DFT results

| crystal | space group | theory | permittivity at 633 nm (ε1) | permittivity at 633 nm (ε2) |
|---|---|---|---|---|
| monoclinic Y6AlSe3S2 | C2/m, no. 12 | r2SCAN | -2.1 | 7.1 |
| orthorhombic Zr3Ru4P4 | Immm, no. 71 | r2SCAN | 5.0 | 21 |
| Mg5AgAl | C2/c | r2SCAN | -31 | 18 |
| orthorhombic ordered Ba0.5Sr0.5Au | Amm2, no. 38 | r2SCAN | -4.1 | 5.4 |
| Ag2Au3Sn | Cmmm | r2SCAN | -16 | 15 |
| tetragonal ZnGeAs2 | P-4m2, no. 115 | r2SCAN | 10 | 6.7 |
| orthorhombic Ba2IrPtAl4 | Amm2, no. 38 | r2SCAN | -2.6 | 8.6 |
| Sc4Rh2Ga | R-3m | r2SCAN | -0.58 | 15 |
| tetragonal MnFeAl | P4/nmm, no. 129 | r2SCAN | -3.7 | 20 |
| monoclinic La3Ni2Ga4 | C2/m, no. 12 | r2SCAN | -1.8 | 19 |
| cubic SrAg3Ni4O12 | Im-3, no. 204 | r²SCAN+U | 5.5 | 6.3 |
| tetragonal Rh4Pt2In2B | I4/mmm, no. 139 | r2SCAN | -5.3 | 28 |
| TaW6Mo5 | Immm | r2SCAN | 0.57 | 26 |
| cubic Pd6Zn2B | Fm-3m, no. 225 | r2SCAN | -13 | 28 |
| tetragonal V7Mo3Cr2 | I4/mmm, no. 139 | r2SCAN | 2.8 | 29 |
| tetragonal Sc4RuPt3 | P4/mmm, no. 123 | r2SCAN | -6.9 | 9.2 |
| hexagonal Zr6RuGe2 | P-62m, no. 189 | r2SCAN | -1.2 | 18 |
| orthorhombic Zr2RhB6 | Pbam, no. 55 | r2SCAN | 3.5 | 17 |
| Y2Pt4AlSn3 | P-4m2 | r2SCAN | -2.6 | 9.3 |
| orthorhombic YB | Cmcm, no. 63 | r²SCAN+rVV10 | -2.1 | 11 |
| monoclinic Sr2ScHfAs4 | P2/m, no. 10 | r²SCAN+rVV10 | 4.5 | 9.5 |
| monoclinic Sc3PSe2 | C2/m, no. 12 | r2SCAN | 1.6 | 3.5 |
| orthorhombic YZnAl2 | Cmcm, no. 63 | r2SCAN | 1.8 | 28 |
| La2RuAgN | P4/mmm | r2SCAN | -3.9 | 20 |